Simulation summary

Q: What does r²SCAN with HSE06 band edges give for a vacant Si site in orthorhombic Ba<sub>2</sub>O<sub>4</sub>Si in Pnma, no. 62 (growth conditions giving the lowest defect formation energy) (remark: further charges may be stable)?
A: The energy of defect formation with the Fermi level at the gap centre is 1.97 eV.

Q: What does r²SCAN with HSE06 band edges give for Zr at the Sc position in O<sub>6</sub>ScY<sub>3</sub> in Cmc2<sub>1</sub>, no. 36 (growth conditions giving the lowest defect formation energy)?
A: The energy of defect formation with the Fermi level at the gap centre is -1.11 eV.

Q: What does r²SCAN+rVV10 with HSE06 band edges give for a vacant As site in Al<sub>2</sub>As<sub>3</sub>K<sub>3</sub> in P2<sub>1</sub>/m, no. 11 (lattice site 2e (0.67, 0.25, 0.26), growth environment where the defect forms most readily)?
A: The energy of defect formation with the Fermi level at the gap centre is 0.90 eV.

Q: What does r²SCAN with HSE06 band edges give for Eu at the Hf position in t-HfO<sub>2</sub> (growth conditions giving the lowest defect formation energy) (remark: further charges may be stable)?
A: The energy of defect formation with the Fermi level at the gap centre is -0.22 eV.

Q: What does r²SCAN with HSE06 band edges give for Mg at the Ga position in stannite-type CuGaS<sub>4</sub>Zn<sub>2</sub> (growth conditions giving the lowest defect formation energy)?
A: The energy of defect formation with the Fermi level at the gap centre is 0.11 eV.

Q: What does r²SCAN+rVV10 with HSE06 band edges give for Ba vacancy in BaSnS3 in Pnma (in the growth that favours it most) (remark: further charges may be stable)?
A: The energy of defect formation with the Fermi level at the gap centre is 1.45 eV.

Q: What does r²SCAN with HSE06 band edges give for Co on Mg's site in CuMg2GaS4 in I-42m (in the growth that favours it most) (remark: further charges may be stable)?
A: The energy of defect formation with the Fermi level at the gap centre is -0.08 eV.

Q: What does r²SCAN with HSE06 band edges give for a Ba-on-La antisite defect in BaLa<sub>2</sub>S<sub>5</sub>Zn in I4/mcm, no. 140 (growth conditions giving the lowest defect formation energy) (remark: further charges may be stable)?
A: The energy of defect formation with the Fermi level at the gap centre is 0.23 eV.

Q: What does r²SCAN with HSE06 band edges give for a vacant O site in AsAuOS in P2<sub>1</sub>, no. 4 (lattice site 2a (0.08 -0.08 0.47), growth environment most favourable for its incorporation) (remark: further charges may be stable)?
A: The energy of defect formation with the Fermi level at the gap centre is 1.05 eV.

Task: estimate the r²SCAN+rVV10 with HSE06 band edges result for S on W's site in WMoS4 in Amm2 (in the growth that favours it most).
Answer: energy of defect formation with the Fermi level at the gap centre 3.37 eV

Q: What does r²SCAN with HSE06 band edges give for Zr at the La position in Ga<sub>4</sub>LaNaS<sub>8</sub> in Fddd, no. 70 (lattice site 8a (0.12 0.12 0.12), growth environment most favourable for its incorporation)?
A: The energy of defect formation with the Fermi level at the gap centre is 1.02 eV.

Task: estimate the r²SCAN with HSE06 band edges result for a P interstitial in cubic GaP (growth conditions giving the lowest defect formation energy).
Answer: energy of defect formation with the Fermi level at the gap centre 3.88 eV

Q: What does r²SCAN with HSE06 band edges give for In at the Ga position in wurtzite GaN (growth conditions giving the lowest defect formation energy)?
A: The energy of defect formation with the Fermi level at the gap centre is 1.31 eV.

Task: estimate the r²SCAN with HSE06 band edges result for Ti on Sn's site in Ti3Sn7O20 in Cmmm (site 2c at 0.5 0 0.5, in the growth that favours it most).
Answer: energy of defect formation with the Fermi level at the gap centre 0.03 eV

Task: estimate the r²SCAN with HSE06 band edges result for S on B's site in AgBS2 in R3c (in the growth that favours it most).
Answer: energy of defect formation with the Fermi level at the gap centre 1.81 eV

Task: estimate the r²SCAN with HSE06 band edges result for Ge vacancy in Ca2Ge7O16 in P-4b2 (site 2d at 0 0.5 0.5, in the growth that favours it most) (remark: further charges may be stable).
Answer: energy of defect formation with the Fermi level at the gap centre 4.30 eV

Task: estimate the r²SCAN with HSE06 band edges result for In at the Ge position in ordered Ge<sub>0.3125</sub>Si<sub>0.6875</sub> in Cm, no. 8 (lattice site 2a (0.87 0 0.06), growth environment most favourable for its incorporation).
Answer: energy of defect formation with the Fermi level at the gap centre 0.99 eV

Q: What does r²SCAN+rVV10 with HSE06 band edges give for Pb on Bi's site in Bi4Se3S3 in Pmc21 (site 2a at 0 0.09 0, in the growth that favours it most)?
A: The energy of defect formation with the Fermi level at the gap centre is 0.14 eV.

Q: What does r²SCAN with HSE06 band edges give for C at the O position in NaO<sub>3</sub>P in P-1, no. 2 (2i site, fractional coordinates 0.13, 0.91, 0.24, growth regime where this defect forms most readily)?
A: The energy of defect formation with the Fermi level at the gap centre is 3.76 eV.

Task: estimate the r²SCAN with HSE06 band edges result for a Ti interstitial in BaO<sub>11</sub>Ti<sub>5</sub> in P2<sub>1</sub>/c, no. 14 (growth conditions giving the lowest defect formation energy) (remark: further charges may be stable).
Answer: energy of defect formation with the Fermi level at the gap centre -5.20 eV

Task: estimate the r²SCAN+rVV10 with HSE06 band edges result for a vacant S site in Ba<sub>2</sub>S<sub>4</sub>Ti in Pnma, no. 62 (defect on 8d at 0.17, 0.51, 0.65, under the growth conditions where it forms most easily) (remark: further charges may be stable; From another starting structure this defect rearranged the whole cell, so a lower form exists, its energies are upper limits, and its levels may be wrong).
Answer: energy of defect formation with the Fermi level at the gap centre 1.52 eV

Q: What does r²SCAN with HSE06 band edges give for a vacant S site in laurite (RuS<sub>2</sub>) (growth conditions giving the lowest defect formation energy)?
A: The energy of defect formation with the Fermi level at the gap centre is 2.57 eV.

Task: estimate the r²SCAN+rVV10 with HSE06 band edges result for O on Cl's site in C8H14ClGaN6S2 in P-1 (in equilibrium with the phases into which the crystal would decompose).
Answer: energy of defect formation with the Fermi level at the gap centre 1.45 eV

Q: What does r²SCAN with HSE06 band edges give for F at the O position in Ca<sub>3</sub>O<sub>6</sub>W in R-3, no. 148 (Wyckoff site 18f, x = 0.03, y = 0.19, z = 0.4, optimal growth conditions for forming this defect) (remark: further charges may be stable)?
A: The energy of defect formation with the Fermi level at the gap centre is -0.55 eV.